DFT results

Formula & Space group & Theory & DOS at EF with SOC [per eV per atom] \\
\hline
La2Pd2Pt6P & No. 38 & r2SCAN meta-GGA & 0.44 \\